Within PBE, ScCuS2 [No. 156] is found to have a volume of the conventional unit cell of 73.42 Å³ and a number of atoms in the cell of 4.